Calculated properties

AMSET (r2SCAN's bands fitted to HSE06's, with spin-orbit coupling) gives MgHgO$_{2}$ (space group R$\bar{3}$m) (temperature: 300, bands: hse06, carriers: holes, doping: 19) a mobility of holes at 300 K by AMSET of 16 cm²/(V s), a mobility of holes at 300 K by AMSET along the second-best axis of 13 cm²/(V s), a share of polar phonons in the pure crystal's scattering of holes at 300 K of 91 %, a rate at which polar phonons scatter holes in the pure crystal at 300 K of 46.3 per ps, a mobility with 10¹⁹ holes per cm³ at 300 K by AMSET of 10 cm²/(V s) and a conductivity with 10¹⁹ holes per cm³ at 300 K by AMSET of 16 S/cm.
AMSET in r2SCAN with spin-orbit coupling predicts that rhombohedral perovskite cesium germanium trichloride (temperature: 300, carriers: holes, doping: 18) has a mobility of holes at 300 K by AMSET of 35 cm²/(V s) and a Seebeck coefficient with 10¹⁸ holes per cm³ at 300 K by AMSET of 298 μV/K.
AMSET (r2SCAN's bands fitted to HSE06's, with spin-orbit coupling) predicts that Li$_{2}$Zn$_{2}$Se$_{3}$ (space group R$\bar{3}$m) (temperature: 300, bands: hse06, carriers: holes, doping: 19) has a mobility of holes at 300 K by AMSET of 22 cm²/(V s), a mobility of holes at 300 K by AMSET along the second-best axis of 10 cm²/(V s), a share of polar phonons in the pure crystal's scattering of holes at 300 K of 97 %, a rate at which polar phonons scatter holes in the pure crystal at 300 K of 122.1 per ps, a mobility with 10¹⁹ holes per cm³ at 300 K by AMSET of 31 cm²/(V s) and a conductivity with 10¹⁹ holes per cm³ at 300 K by AMSET of 49 S/cm.
AMSET (r2SCAN's bands fitted to HSE06's, with spin-orbit coupling) gives 2H-LiNbS2 (space group P63/mmc) (temperature: 300, bands: hse06, carriers: holes, doping: 19) a mobility of holes at 300 K by AMSET of 299 cm²/(V s), a mobility of holes at 300 K by AMSET along the second-best axis of 312 cm²/(V s), a share of polar phonons in the pure crystal's scattering of holes at 300 K of 93 %, a rate at which polar phonons scatter holes in the pure crystal at 300 K of 10.3 per ps, a mobility with 10¹⁹ holes per cm³ at 300 K by AMSET of 142 cm²/(V s) and a conductivity with 10¹⁹ holes per cm³ at 300 K by AMSET of 228 S/cm.
AMSET in r2SCAN gives magnesium phosphide (space group P$\bar{3}$m1) (temperature: 300, carriers: holes, doping: 19) a mobility of holes at 300 K by AMSET of 64 cm²/(V s), a Seebeck coefficient with 10¹⁹ holes per cm³ at 300 K by AMSET of 222 μV/K and a peak power factor with holes at 300 K by AMSET of 8.6 μW/(cm K²).
AMSET in r2SCAN gives PdGeS$_{3}$ (space group Pmma) (temperature: 300, carriers: holes, doping: 19) a mobility of holes at 300 K by AMSET of 58 cm²/(V s), a Seebeck coefficient with 10¹⁹ holes per cm³ at 300 K by AMSET of 287 μV/K and a peak power factor with holes at 300 K by AMSET of 8.2 μW/(cm K²).
AMSET (r2SCAN's bands fitted to HSE06's, with spin-orbit coupling) gives KNbS2 (space group P63/mmc) (temperature: 300, bands: hse06, carriers: holes, doping: 19) a mobility of holes at 300 K by AMSET of 177 cm²/(V s), a mobility of holes at 300 K by AMSET along the second-best axis of 155 cm²/(V s), a share of polar phonons in the pure crystal's scattering of holes at 300 K of 97 %, a rate at which polar phonons scatter holes in the pure crystal at 300 K of 17.9 per ps, a mobility with 10¹⁹ holes per cm³ at 300 K by AMSET of 128 cm²/(V s) and a conductivity with 10¹⁹ holes per cm³ at 300 K by AMSET of 205 S/cm.
AMSET in r2SCAN with spin-orbit coupling gives NaLiS (space group P4/nmm) (temperature: 300, carriers: holes, doping: 19) a mobility of holes at 300 K by AMSET of 5 cm²/(V s), a Seebeck coefficient with 10¹⁹ holes per cm³ at 300 K by AMSET of 438 μV/K and a peak power factor with holes at 300 K by AMSET of 25.9 μW/(cm K²).
AMSET in r2SCAN with spin-orbit coupling predicts that MgIBr (space group P3m1) (temperature: 300, carriers: holes, doping: 19) has a mobility of holes at 300 K by AMSET of 16 cm²/(V s) and a Seebeck coefficient with 10¹⁹ holes per cm³ at 300 K by AMSET of 335 μV/K.